Calculated properties

## AlGaMgTeSe3 (#1)
r²SCAN+rVV10 shifted to the HSE06 gap results
onset of direct absorption at 1 per μm: 3.03 eV
theoretical onset above band gap: 0.19 eV
onset of direct absorption at 10 per μm: 3.42 eV
direct absorption at 589 nm: 0.00 per μm
efficiency of an ideal solar cell 0.5 μm thick by direct absorption: 4.6 %

## Bi2F7 (#11)
r²SCAN+rVV10 shifted to the HSE06 gap results
onset of direct absorption at 1 per μm: 3.09 eV
theoretical onset above band gap: 0.29 eV
onset of direct absorption at 10 per μm: 3.26 eV
direct absorption at 589 nm: 0.00 per μm
efficiency of an ideal solar cell 0.5 μm thick by direct absorption: 4.0 %

## MgNa2KH5 (#71)
r²SCAN shifted to the HSE06 gap results
onset of direct absorption at 1 per μm: 5.07 eV
theoretical onset above band gap: 1.14 eV
onset of direct absorption at 10 per μm: 5.41 eV
direct absorption at 589 nm: 0.00 per μm
efficiency of an ideal solar cell 0.5 μm thick by direct absorption: 0.0 %

## ULi12N6 (#148)
r²SCAN shifted to the HSE06 gap results
onset of direct absorption at 1 per μm: 2.90 eV
theoretical onset above band gap: 0.29 eV
onset of direct absorption at 10 per μm: 3.22 eV
direct absorption at 589 nm: 0.00 per μm
efficiency of an ideal solar cell 0.5 μm thick by direct absorption: 5.1 %